Simulation summary

TlAg3S2 in R-3m by HSE06 hybrid DFT → volume of the unit cell (hexagonal axes, Z = 3) 555.8 Å³
iridium nickel germanide (Ir3NiGe4) in Pm by DFT (PBEsol) → unit cell volume (8 atoms) 119.6 Å³
TaWGeSi3 in Cm by DFT (PBEsol) → cell volume 170.6 Å³, number of formula units Z 2, volume per atom 14.21 Å³
Z-phase CrNTa in P4/nmm by r2SCAN meta-GGA → cell volume (6 atoms) 66.72 Å³
Pd5Al intermetallic in Pmmn by DFT (PBEsol) → conventional cell volume (Z = 2) 172.1 Å³
Hf3O16Si2Zr3 in F222 by DFT (PBEsol) → unit-cell volume (96 atoms) 994.0 Å³
ruthenium cobalt nickel silicide (RuCoNi2Si8) in R-3m by DFT (PBEsol) → unit cell volume (hexagonal axes, Z = 3) 477.0 Å³
Mn3BiSb2 in Cmcm by r2SCAN meta-GGA → unit-cell volume (Z = 4) 541.7 Å³, volume per atom 22.57 Å³
Ga5InN3Sb3 in Cm by DFT (PBEsol) → unit cell volume 469.4 Å³, number of formula units Z 2
titanium in R-3m by DFT (PBEsol) → volume of the unit cell (hexagonal axes) 150.8 Å³, number of atoms in the cell 9
GaAlO3 in R3m by rev-vdW-DF2 → unit-cell volume (hexagonal axes) 155.0 Å³, number of atoms in the cell 15, volume per atom 10.34 Å³
Cu2GeK2S4 in I222 by HSE06 hybrid DFT → unit cell volume (36 atoms) 816.5 Å³, volume per atom 22.68 Å³
potassium platinum telluride (K6PtTe2) in Fm-3m by DFT (PBE) → cell volume V 1482 Å³, number of atoms in the cell 36
SnGe2N4 in Pm by MACE-MPA-0 (machine-learned potential) → unit-cell volume (14 atoms) 197.2 Å³
RbK5Cl6 in C2/m by PET-MAD-S 1.6 (machine-learned potential) → unit cell volume 766.1 Å³, number of formula units Z 2
manganese nickel fluoride (MnNiF4) in Cmmm by PET-OMat-S (machine-learned potential) (remark: not the ground state) → conventional cell volume (Z = 2) 151.5 Å³